compound, symmetry, functional, remark, magnetic moment per formula unit [μB]
LiSrSb, Pnma, r2SCAN meta-GGA, -, 0.00
LuNiSn, Pnma, r2SCAN meta-GGA, -, 0.00
Sc2WN4, No. 227, r2SCAN meta-GGA, -, 0.00
TiVO4, No. 29, r²SCAN+U, the magnetic order is undecided, 1.00
Sr3VO5, No. 130, r2SCAN meta-GGA, the magnetic order is undecided, 1.00
BaCa3Se4, No. 164, DFT (PBE), -, 0.00
CrMoO3, No. 167, DFT (PBEsol), another spin order may be lower, 3.64
YGaS3, Ama2, r²SCAN+rVV10, -, 0.00
LuCo5, No. 191, r2SCAN meta-GGA, -, 7.95
Na5CoO2S, No. 123, r2SCAN meta-GGA, -, 0.00
Hg3Te2Cl2, I213, r2SCAN meta-GGA, -, 0.00
Zr3VF15, No. 167, r²SCAN+U, -, 2.00